Simulation summary

cesium calcium cobalt chloride Cs2CaCoCl6 (Fm-3m)
functional: HSE06
calculated band gap: 4.49 eV

bodieite (Bi2SO10Te2)
functional: GW (G0W0 from r2SCAN)
calculated band gap: 5.54 eV

BaZn2S3 (Pca21)
functional: r2SCAN
calculated band gap: 1.99 eV

radium cadmium sulfide RaCd30S31 (R-3)
functional: r2SCAN
calculated band gap: 0.95 eV